Simulation summary

| crystal | space group | system | method | remark | result |
|---|---|---|---|---|---|
| scheelite-type BaWO4 | I41/a | (101) surface, ending in Ba over O, from the bulk band edges | r2SCAN | - | VBM depth below vacuum 5.91 eV |
| orthorhombic OSc$_{2}$Se$_{2}$ | Pnma | temperature: 300, mass of: Se, mass: 35.0 | Boltzmann equation in r2SCAN, with Se's mass set to 35 | - | directionally averaged κ$_{L}$ at 300 K from the r2SCAN phonon BTE with one element's mass altered 5.47 W/(m K); largest eigenvalue of κ$_{lat}$ (r2SCAN, phonon BTE, T = 300 K, one element's mass altered) 8.45 W/(m K); κ$_{lat}$ along the lowest-conductivity axis (T = 300 K, BTE, r²SCAN, mass of one atomic species changed) 3.80 W/(m K); κ$_{lat}$ anisotropy ratio (max/min) at 300 K from the r2SCAN phonon BTE with mass substitution on a single element 2.23; isotopically pure average lattice thermal conductivity at 300 K (r2SCAN, BTE, one element's mass changed) 5.52 W/(m K); average phonon linewidth-to-frequency ratio at 300 K from the r2SCAN Boltzmann transport equation with the mass of one element modified 1.66 % |
| rhombohedral AlN$_{4}$Sc$_{2}$Y | R$\bar{3}$m | biaxially strained by +0.8% in the (10$\bar{1}$0) plane | HSE06 | - | wavenumber of the lowest-lying optical phonon at the Brillouin zone centre (negative if imaginary) 130.6 cm^-1 |
| tetragonal LaMg$_{2}$Y$_{2}$ | I4/mmm | - | r2SCAN | - | atomic volume 30.6 Å3/atom |
| tetragonal AlSr$_{4}$Zn | P4/mmm | - | r2SCAN | - | avg. Bader vol. (Sr) 30.0 Å3; avg. Bader vol. (Zn) 54.7 Å3; avg. Bader vol. (Al) 54.2 Å3 |
| SrMgCu | Immm | - | r2SCAN | - | CIE 1976 lightness 86; CIELAB a* (+ red, − green) -1; b* coordinate in CIELAB colour space 4; CIELAB chroma C* 4 |
| cubic TaVW$_{2}$ | F$\bar{4}$3m | - | r2SCAN | - | optical reflectivity R at 450 nm 54 %; optical reflectivity R at 550 nm 55 %; optical reflectivity R at 633 nm 53 %; optical reflectivity R at 650 nm 53 % |
| FeAl$_{3}$Si$_{2}$(001)/gold(110), coincidence cell 4 | - | - | r2SCAN+rVV10 | - | W$_{sep}$ 3.61 J/m^2; minimum distance across the interface d$_{min}$ 2.44 Å; work function of the film minus that of the substrate -0.486 eV |
| Ti5Mn4 | P-3m1 | - | r2SCAN | - | fractional change in magnetic moment per fractional change in volume 2.80; K 79.1 GPa |
| K3Tb3HfS8 | R-3m | - | r2SCAN+rVV10 | 4f levels left out | energy above the convex hull 5 meV per atom; ρ$_{calc}$ 4.29 g/cm^3; DFT+SOC formation energy -2.115 eV/atom |
| diamond(110) contacted by NbPd$_{3}$ | - | - | r2SCAN | - | interfacial energy γ 4.22 J/m^2 |
| trigonal NO$_{2}$Zr$_{2}$ | P$\bar{3}$m1 | - | r2SCAN | - | bulk elastic modulus 205 GPa |
| rhombohedral AlHf$_{3}$Mn$_{4}$ | R$\bar{3}$m | - | PBEsol+SOC | - | mean density of states in a window of roughly ±0.2 eV centred on E$_{F}$ 0.987 states/eV per atom; largest single-site spin moment (m$_{max}$) 1.994 Bohr magnetons; largest orbital moment magnitude on any atom 0.016 Bohr magnetons |
| monoclinic As$_{3}$GeLa$_{6}$S$_{2}$ | C2/m | - | r2SCAN+rVV10 | - | S-site V$_{zz}$ 0.61 ×10²¹ V/m²; S quadrupolar asymmetry parameter η$_{Q}$ 0.66; magnitude of C$_{Q}$(S) 1.02 MHz; highest ν$_{NQR}$(S) 0.546 MHz |
| monoclinic CLa$_{6}$N$_{2}$ | C2/m | - | r2SCAN+rVV10 | - | La 5d projected DOS at the Fermi level (states/eV per La atom) 0.59; La 4f projected DOS at the Fermi level (states/eV per La atom) 0.070; C 2p projected DOS at the Fermi level (states/eV per C atom) 0.12; N 2p projected DOS at the Fermi level (states/eV per N atom) 0.051 |
| Sr7Y6SF30 | R-3 | - | r2SCAN | - | energy above the convex hull 0.0 meV per atom; energy of cohesion 5.84 eV/atom; ρ$_{calc}$ 4.90 g/cm^3 |